GGA-PBE run on Pt3Au2CuSn6 (P-3m1) finished: unit cell volume = 258.8 Å³, number of atoms in the cell = 12
r²SCAN run on Y3RuGa3Sn2 (P-62m) finished: unit-cell volume (Z = 1) = 197.5 Å³, volume per atom = 21.94 Å³
r²SCAN run on Cs2BiH (Pnma) finished: cell volume V = 706.9 Å³, number of formula units Z = 4
SevenNet-0+D3(BJ) (machine-learned potential) run on MgZrO3 (I4/mcm) finished: volume of the unit cell = 254.1 Å³, number of formula units Z = 4
r²SCAN+rVV10 run on LiTlAl2Br8 (P-3) finished: unit cell volume = 351.4 Å³, number of atoms in the cell = 12
N12 run on Au (I4/mmm) finished: unit cell volume = 34.97 Å³, number of atoms in the cell = 2
r²SCAN run on Y2O2S (Immm) finished: unit-cell volume (10 atoms) = 193.5 Å³
r²SCAN+rVV10 run on CsLuZnS3 (Cmcm) finished: cell volume V (Z = 4) = 619.4 Å³
PET-OMat-S (machine-learned potential) run on FePdB2 (Amm2) finished: volume of the unit cell (Z = 2) = 74.30 Å³, volume per atom = 9.288 Å³
GAM run on Pt8Ni2ZnHg (I4/mmm) finished: unit cell volume = 369.2 Å³, number of formula units Z = 2
r²SCAN run on Ba6Cu4Sc3InO10Se4 (Amm2) finished: unit cell volume = 978.9 Å³, number of formula units Z = 2
LDA run on Ga3PAs2 (P3m1) finished: unit cell volume (Z = 1) = 129.5 Å³
r²SCAN run on Zr2AuAg (I4/mmm) finished: volume of the unit cell = 155.9 Å³, number of atoms in the cell = 8
GGA-PBEsol run on SnSi7C8 (Pm) finished: cell volume V = 175.7 Å³, number of formula units Z = 1
LAK run on α-BeSO4 finished: volume of the conventional unit cell = 137.8 Å³, number of atoms in the cell = 12
r²SCAN run on ZrV2Ru5B2 (P4/mbm) finished: unit cell volume = 258.8 Å³, number of formula units Z = 2
GGA-PBEsol run on Nb2Cr2CN (P4mm) finished: volume of the conventional unit cell (Z = 1) = 66.53 Å³
r²SCAN+rVV10 run on NaBiO2 (Fdd2) finished: cell volume = 479.7 Å³, number of formula units Z = 8
AM05 run on Ag2HgGeSSe3 (Cm) finished: unit cell volume = 404.3 Å³, number of formula units Z = 2
r²SCAN run on BaAu4Cd2 (I4/mmm) finished: unit cell volume = 308.4 Å³, number of atoms in the cell = 14
r²SCAN run on ScPd3B (Pm-3m) finished: cell volume V (Z = 1) = 74.32 Å³, volume per atom = 14.86 Å³
r²SCAN run on In2Ga4AsP3BiSb (C2) finished: cell volume = 613.7 Å³, number of formula units Z = 2
r²SCAN run on Y5C (C2/m) finished: unit cell volume = 701.3 Å³, number of atoms in the cell = 24, volume per atom = 29.22 Å³
MACE-MPA-0+D3(BJ) (machine-learned potential) run on In3Ga3S2Te4 (Cm) finished: unit-cell volume (24 atoms) = 722.9 Å³